DFT results

crystal; space group; method; result
Zr3CrIn2C2 (zirconium chromium indium carbide); No. 156; PBEsol; "volume of the unit cell 132.6 Å³; number of atoms in the cell 8"
Y4Sc3GaO12 (yttrium scandium gallium oxide); No. 2; PBEsol; unit-cell volume (Z = 1) 236.2 Å³
In2Al4As4BiP; P3m1; SevenNet-l3i5 (machine-learned potential); conventional cell volume (12 atoms) 318.9 Å³
Mg14ZnFeO16 (magnesium zinc iron oxide); No. 47; r2SCAN+U; "conventional cell volume 300.5 Å³; number of formula units Z 1; volume per atom 9.390 Å³"
Bi5SbTe6; P3m1; GFN1-xTB (tight binding); conventional cell volume (Z = 1) 369.8 Å³
Zr-Au-Al compound Zr2AuAl2; No. 127; PBEsol; conventional cell volume (Z = 2) 184.3 Å³
La4ZrSn3; I4/mcm; r2SCAN; "cell volume (Z = 4) 967.7 Å³; volume per atom 30.24 Å³"
Ba4TaAs4; P42/nmc; r2SCAN+rVV10; "volume of the conventional unit cell 615.2 Å³; number of atoms in the cell 18"
Au-In-Sn compound Au4In2Sn; No. 166; r2SCAN; unit cell volume (hexagonal axes, Z = 3) 464.5 Å³
YZn(PO4)(SO4); No. 119; r2SCAN; volume of the conventional unit cell (24 atoms) 274.1 Å³
Sr2YAlO5 (strontium yttrium aluminum oxide); No. 4; r2SCAN; "unit-cell volume 267.5 Å³; number of formula units Z 2"
CaFe2O4-type BaGd2O4; -; HSE06; unit cell volume (28 atoms) 451.9 Å³
ZrPtGe2 (zirconium platinum germanide); No. 31; PET-MAD-S 1.6 (machine-learned potential); "conventional cell volume (8 atoms) 143.9 Å³; volume per atom 17.99 Å³"
Y-Cu-Zn-Al compound Y3CuZn2Al3; No. 189; MS0; "conventional cell volume 177.4 Å³; number of atoms in the cell 9"
EuGe2-type CaSi2; P-3m1; PBE; "conventional cell volume 64.79 Å³; number of formula units Z 1"
Co-Ni-Pt-Pd compound Co2Ni7PtPd2; No. 107; PET-OMat-S (machine-learned potential); "cell volume V 289.0 Å³; number of formula units Z 2"